Computed values

Formula; Space group; Theory; Result
InKCs₂Cl₄; Cm, #8; WC; volume of the unit cell (16 atoms) 587.6 Å³
rock-salt SrTe; -; DFT (PBEsol); cell volume V (8 atoms) 288.3 Å³
RhCo₄RuMoTa; Amm2, #38; r2SCAN meta-GGA; unit-cell volume (16 atoms) 198.3 Å³
ordered Sr₀.₅Ca₀.₅F₂; I4₁/amd, #141; DFT (PBE); unit-cell volume (24 atoms) 367.7 Å³
Sn₆S₃SeTe₂; C2/m, #12; DFT-LDA; cell volume V (Z = 2) 618.0 Å³
ZnSnO3; R32; r2SCAN meta-GGA; "volume of the conventional unit cell (hexagonal axes) 341.1 Å³; number of formula units Z 6"
YNiZn; P-62m; r2SCAN meta-GGA; "cell volume V (9 atoms) 158.6 Å³; volume per atom 17.62 Å³"
Hg₂GeSiAs₄; I4̄2m, #121; DFT-LDA; "unit cell volume 388.1 Å³; number of formula units Z 2"
Ag₂Cu₂Rh₃; Amm2, #38; DFT (PBEsol); "unit-cell volume 388.2 Å³; number of formula units Z 4; volume per atom 13.87 Å³"
hcp Hf; P6₃/mmc, #194; DFT (PBE); cell volume V (2 atoms) 44.89 Å³
C₁₄H₁₆N₂O₂; P2₁, #4; r²SCAN+rVV10; unit cell volume (Z = 2) 601.8 Å³
TiRu₅Si₄; P4/mmm, #123; SevenNet-l3i5 (machine-learned potential); cell volume (Z = 1) 132.2 Å³
Al₃Cu; R3̄m, #166; PET-OMat-S (machine-learned potential); "volume of the conventional unit cell (hexagonal axes, Z = 3) 180.6 Å³; volume per atom 15.05 Å³"
SnCuNi₃Ca₂Si; P3m1, #156; SOGGA; "volume of the unit cell 144.4 Å³; number of atoms in the cell 8"
Ni₃CuCo₁₆Ti₄; P4̄3m, #215; PET-OMat-S (machine-learned potential); volume of the unit cell (24 atoms) 286.6 Å³
ordered K₂S₀.₅Se₀.₅; P4/mmm, #123; PBEsol+D3(BJ); "unit cell volume (6 atoms) 195.2 Å³; volume per atom 32.54 Å³"